Computed values

At the r²SCAN level, Zn₂Pd₃Ti (P4/mmm) shows a unit cell volume (6 atoms) of 86.52 Å³.

At the LDA level, TaFe (Pm-3m) shows a unit cell volume (2 atoms) of 26.92 Å³.